{"compound": "Hf3NiAl2C", "space_group": "Fd-3m", "method": "DFT (r2SCAN)", "number of 5d electrons per hafnium atom in filled states": 3.0, "DOS-weighted average of E − E_F over occupied Hf 5d states [eV]": -2.44, "number of 3d electrons per nickel atom in filled states": 8.8, "DOS-weighted average of E − E_F over occupied Ni 3d states [eV]": -2.12, "number of 3p electrons per aluminum atom in filled states": 2.5, "DOS-weighted average of E − E_F over occupied Al 3p states [eV]": -3.07}
{"compound": "FeNbMoO6", "space_group": "P4_2nm", "method": "hybrid DFT (HSE06)", "highest Fe on-site moment magnitude within atom-centered spheres [Bohr magnetons]": 3.43, "highest Mo on-site moment magnitude within atom-centered spheres [Bohr magnetons]": 0.52}
{"compound": "Ti3NbFe4", "space_group": "P4/mmm", "method": "DFT (r2SCAN)", "logarithmic volume derivative of the magnetic moment": 3.49, "K [GPa]": 108}
{"compound": "Ba4GeO3 (110) surface", "space_group": "Cmcm", "method": "DFT (r2SCAN)", "remark": "on (110), with the saddle 0.40 eV below the gas", "r2SCAN activation energy for NH3 dissociation from the gas phase [eV]": 0.00}
{"compound": "Mg2MnPd8", "space_group": "C2/m", "method": "DFT (r2SCAN)", "bulk modulus K [GPa]": 144}
{"compound": "Fe5Ir4", "space_group": "I4/mmm", "system": "193Ir Mössbauer effect", "method": "DFT (r2SCAN)", "chemical isomer shift of Ir relative to iridium metal [mm/s]": 0.69}
{"compound": "La4Al2O9", "space_group": "P2_1/c", "system": "aluminum self-interstitial", "method": "hybrid DFT (HSE06)", "transition level (3+/+) above E_v [eV]": 4.09, "transition level (3+/+) below E_c [eV]": 1.62}
{"compound": "Sr3FeScO6", "space_group": "R-3c", "system": "at 600 K", "method": "r²SCAN+U", "median phonon MFP for thermal transport [nm]": 8.0, "median group velocity of heat-carrying phonons [km/s]": 3.3, "median relaxation time of heat-carrying phonons [ps]": 2.3}
{"compound": "YPd2Au8", "space_group": "C2/m", "method": "DFT (r2SCAN)", "number of 4d electrons per yttrium atom in filled states": 2.2, "DOS-weighted average of E − E_F over occupied Y 4d states [eV]": -3.61, "number of 4d electrons per palladium atom in filled states": 9.5, "DOS-weighted average of E − E_F over occupied Pd 4d states [eV]": -2.14, "number of 5d electrons per gold atom in filled states": 9.7, "DOS-weighted average of E − E_F over occupied Au 5d states [eV]": -4.46}
{"compound": "YPSe2S2", "space_group": "P-1", "method": "r²SCAN+rVV10", "hull distance [meV atom⁻¹]": 5, "E_coh [eV per atom]": 4.35, "ρ_calc [g/cm^3]": 3.80}
{"compound": "Zr3CoNiPtAl3", "space_group": "P-6", "method": "DFT (r2SCAN)", "Zr 4d PDOS at E_F (states/eV/Zr atom)": 0.55, "Co 3d PDOS at E_F (states/eV/Co atom)": 0.48, "Ni 3d PDOS at E_F (states/eV/Ni atom)": 0.29, "Pt 5d PDOS at E_F (states/eV/Pt atom)": 0.23, "Al 3p PDOS at E_F (states/eV/Al atom)": 0.29}
{"compound": "Sr6PdZn5", "space_group": "Cmmm", "method": "DFT (r2SCAN)", "CIELAB lightness L*": 76, "a*": 1, "CIELAB b*": -2, "colour coordinate C* (CIELAB)": 2}
{"compound": "Sr2IrPd3Sn4 (100) surface", "space_group": "P-4m2", "system": "top layer SrPd2Sn2, then SrIrPdSn2", "method": "DFT (r2SCAN)", "electron work function [eV]": 3.83}
{"compound": "MgAgAs", "space_group": "Pnma", "method": "r²SCAN+rVV10", "heat of formation [eV per atom]": -0.34}
{"compound": "Tl(0001) on Al-ended LiAlO2(101) (γ-LiAlO2 structure)", "method": "r²SCAN+rVV10", "remark": "this method failed a lab check: a work of adhesion's change between two substrates", "work of interfacial separation per unit area [J/m2]": 0.61, "min(W_sep, 2γ_metal) [J/m2]": 0.61, "equilibrium wetting angle θ_eq [°]": 72}
{"compound": "InCrVF6", "space_group": "P312", "method": "r²SCAN+U", "average second-order on-site IFC of In atoms [N/m]": 23, "average second-order on-site IFC of Cr atoms [N/m]": 444, "average second-order on-site IFC of V atoms [N/m]": 248, "average second-order on-site IFC of F atoms [N/m]": 119}
{"compound": "ordered Hf0.5Zr0.5Sb0.5As0.5", "space_group": "P-3m1", "method": "rev-vdW-DF2", "N(E) within ~0.2 eV of E_F [states/eV per atom]": 0.263}
{"compound": "Ba5Al6O14", "space_group": "Cmc21", "method": "Boltzmann equation in r²SCAN", "proportion of κ_L due to wave-like phonon tunnelling at 300 K (Boltzmann equation, r2SCAN) [%]": 17.54, "anisotropy factor κ_lat(max)/κ_lat(min) at T = 300 K from the BTE with the r2SCAN meta-GGA": 1.37, "lowest directional κ_L at 300 K (r2SCAN) [W m-1 K-1]": 2.54, "r2SCAN BTE mode-averaged phonon linewidth normalized by frequency at 300 K [%]": 1.68, "average lattice thermal conductivity at 300 K from the Boltzmann transport equation with r2SCAN [W m-1 K-1]": 2.98}
{"compound": "Y2Ru2Ir3B4", "space_group": "Fmmm", "method": "DFT (r2SCAN)", "average net Bader charge per Y atom [e]": 1.80, "average net Bader charge per Ru atom [e]": -0.23, "average net Bader charge per Ir atom [e]": -0.98, "average net Bader charge per B atom [e]": -0.05}
{"compound": "V5Fe4P4", "space_group": "I4/m", "method": "DFT (r2SCAN)", "MFA critical temperature T_c [K]": 1370, "θ_CW [K]": 1310, "spin wave (SW) bandwidth W_SW [meV]": 720}
{"compound": "Hf2AuAg", "space_group": "Pmma", "method": "PET-OMAD-S (machine-learned potential)", "heat of formation [eV per atom]": -0.38}
{"compound": "Ba3Ga2NbO9", "space_group": "P-3m1", "method": "DFT (r2SCAN)", "average QTAIM atomic volume of Ba [Å³]": 20.5, "average QTAIM atomic volume of Ga [Å³]": 7.1, "average QTAIM atomic volume of Nb [Å³]": 8.8, "average QTAIM atomic volume of O [Å³]": 12.3}
{"compound": "CaCo4Si6", "space_group": "I-42m", "method": "DFT (r2SCAN)", "calculated E_gap [eV]": 0.00}
{"compound": "Ta3VMo8", "space_group": "Immm", "method": "DFT (r2SCAN)", "Re(ε) at 633 nm": 0.41, "Im(ε) at 633 nm": 26}
{"compound": "ordered W0.5Mo0.5S0.5Te1.5", "space_group": "Cm", "system": "substitutional arsenic on the tellurium site (site 1 of 3), 1 in 12", "method": "rVV10", "remark": "doubtful: it relaxed to a cell whose proportions differ from the given one's by over 8%", "substitution energy [eV]": 0.65}
{"compound": "BaRhSbO6", "space_group": "P312", "method": "PBEsol+DMFT", "largest long-lived d-shell local moment in the paramagnetic state [Bohr magnetons]": 1.323, "maximum instantaneous local moment of a d shell [Bohr magnetons]": 1.837}
{"compound": "MnCo", "space_group": "Pm-3m", "system": "+4.5% uniaxial strain along [001]", "method": "GW (G0W0@PBEsol)", "N(E) within ~0.2 eV of E_F [states/eV per atom]": 0.895, "degree of spin polarisation around E_F [%]": 86.21}
{"compound": "BaCoO2", "space_group": "P3_121", "method": "r²SCAN+U", "net magnetic moment μ [μ_B/atom]": 0.00}
{"compound": "BaSiN2", "space_group": "Cmce", "method": "Boltzmann equation in r²SCAN", "proportion of κ_L due to wave-like phonon tunnelling at 300 K (Boltzmann equation, r2SCAN) [%]": 3.01, "anisotropy factor κ_lat(max)/κ_lat(min) at T = 300 K from the BTE with the r2SCAN meta-GGA": 2.59, "lowest principal lattice thermal conductivity at 300 K from the phonon Boltzmann equation with r2SCAN force constants [W m-1 K-1]": 3.85, "r2SCAN BTE mode-averaged phonon linewidth normalized by frequency at 300 K [%]": 1.28, "average lattice thermal conductivity at 300 K (r2SCAN) [W m-1 K-1]": 7.64}
{"compound": "TiTaFe2Ir2Al2", "space_group": "P-4m2", "method": "DFT (r2SCAN)", "Fe spin moment magnitude (with SOC) [Bohr magnetons]": 1.47}
{"compound": "Pnma TiSi(001) on Cmcm BaZnOS(010)", "method": "r²SCAN+rVV10", "smallest cross-interface atomic separation [angstrom]": 2.40, "interfacial dipole shift [eV]": 0.41}
{"compound": "KMo3S3", "space_group": "P6_3/m", "system": "CB electrons", "method": "HSE06 with spin–orbit coupling", "(S²σ/τ)_max at T = 600 K [×10¹⁰ W/(m K² s)]": 5.2, "(S²σ/τ)_max at T = 900 K [×10¹⁰ W/(m K² s)]": 8.3}